First-principles data

Within r²SCAN, orthorhombic SrZnS2 in Pnma is found to have a volume of the conventional unit cell (Z = 4) of 364.0 Å³.

tetragonal TiSiC2 in P-4m2 was studied in r²SCAN, where its volume of the conventional unit cell equals 47.00 Å³, its number of formula units Z equals 1 and its volume per atom equals 11.75 Å³.

cubic ZrS2 in Fm-3m was studied in PET-OMat-S (machine-learned potential), where its unit-cell volume (Z = 4) equals 245.7 Å³.

cubic TiRuIrIn in F-43m was studied in r2SCAN+rVV10, where its unit cell volume (16 atoms) equals 246.9 Å³.

Within r²SCAN, tetragonal RhAu4 in I4/m is found to have a unit cell volume of 167.3 Å³, a number of formula units Z of 2 and a volume per atom of 16.73 Å³.

In2GaAlS6 in Cm was studied in MACE-MPA-0 (machine-learned potential), where its conventional cell volume equals 433.7 Å³ and its number of formula units Z equals 2.

Within r²SCAN, rhombohedral Ga2C in R-3m is found to have a unit-cell volume (hexagonal axes, 9 atoms) of 123.8 Å³.

tetragonal NiPtAl2Si2 in P-4m2 was studied in r²SCAN, where its unit cell volume equals 89.76 Å³ and its number of formula units Z equals 1.

Within PET-OMat-S (machine-learned potential), cubic Fe2CoGa in F-43m is found to have a conventional cell volume of 185.2 Å³, a number of atoms in the cell of 16 and a volume per atom of 11.58 Å³.

Within r2SCAN+U, monoclinic Cu5V2O10 in P21/c is found to have a unit cell volume of 788.8 Å³ and a number of formula units Z of 4.

Na2CaNb3N6 in C2/m was studied in PBEsol, where its cell volume equals 280.1 Å³ and its number of formula units Z equals 2.

Within r2SCAN+rVV10, tetragonal Y5SnS4 in I4/m is found to have a volume of the unit cell (Z = 2) of 455.6 Å³ and a volume per atom of 22.78 Å³.

Within r²SCAN, cubic Y3AlN in Pm-3m is found to have a cell volume V (5 atoms) of 108.5 Å³ and a volume per atom of 21.69 Å³.

Within HSE06, orthorhombic BaZr2O5 in Pnma is found to have a unit cell volume of 496.3 Å³ and a number of atoms in the cell of 32.

orthorhombic NiAl2 in Cmmm was studied in HSE06, where its conventional cell volume (12 atoms) equals 157.4 Å³.

Within r2SCAN+U, monoclinic Li2AgCu3O6 in C2/m is found to have a unit cell volume (Z = 2) of 243.1 Å³.